First-principles data

Q: What does r2SCAN give for Cr₆IrRh (No. 200) (-2% equibiaxial strain in (001)) (remark: doubtful)?
A: The energy relative to the unstrained cell is 16.75 meV/atom.

Q: What does r2SCAN+rVV10 give for Rb₃CeP₂S₈ (No. 4)?
A: The magnetisation is 0.031 T.

Task: estimate the r2SCAN result for CsRbMg₂Sb₂ (No. 99).
Answer: mean electron effective mass 0.30 electron masses

Task: estimate the r2SCAN+rVV10 result for a-Te₆₁As₃₉ (remark: a learned potential made the glass; this method failed its lab check; its conductivities tend to be low).
Answer: Allen-Feldman thermal conductivity at 300 K 0.139 W/(m K) and thermal diffusivity at 300 K 0.113 mm²/s

Task: estimate the TASK result for a neutral O interstitial in CaRhNiSi2 (I-4m2) (25-atom cell).
Answer: density of states within about 0.4 eV of the Fermi level 0.447 states/eV per atom

Task: estimate the r2SCAN result for Al2(CN2)3 (R-3c) (at 600 K).
Answer: median free path (heat carriers) 10 nm, median speed (heat carriers) 4.2 km/s and median lifetime (heat carriers) 2.0 ps

Task: estimate the r2SCAN+rVV10 with HSE06 band edges result for a cubic sodium fluoride (100)/orthorhombic ScAlN₂ (010) [wurtzite (10-10)] stack.
Answer: valence offset (film less substrate) -5.17 eV and conduction offset (film less substrate) -0.544 eV

Task: estimate the r2SCAN result for CaCuO₂ (No. 63) (temp. 600 K).
Answer: lattice thermal conductivity 3.7 W/(m K), isotopically pure lattice thermal conductivity 3.7 W/(m K), lattice thermal conductivity in 100 nm grains 3.1 W/(m K), lattice thermal diffusivity 1.2 mm²/s, isochoric heat capacity 3.15 MJ/(m³ K) and heat capacity weighted anharmonic linewidth percent of frequency 6.6

Q: What does r2SCAN give for V₂NiRh (No. 123)?
A: The elastic constant (C11) is 297 GPa, the elastic constant (C12) is 238 GPa, the elastic constant (C13) is 175 GPa, the elastic constant (C33) is 386 GPa, the elastic constant (C44) is 130 GPa and the elastic constant (C66) is 155 GPa.

Task: estimate the r2SCAN+rVV10 result for cubic scandium monoselenide (100)/orthorhombic Bi₂GeO₅ (110), lattice match 2.
Answer: shortest distance across 1.95 Å and interface dipole 0.587 eV

Q: What does r2SCAN give for the (001) surface of paramontroseite vanadium(IV) oxide?
A: The surface energy is 0.53 J/m².

Q: What does r2SCAN+rVV10 give for cubic SiC₂N₄ (111)/rhombohedral RbYS₂ (101̄4)?
A: The shortest distance across is 2.08 Å and the interface dipole is 1.02 eV.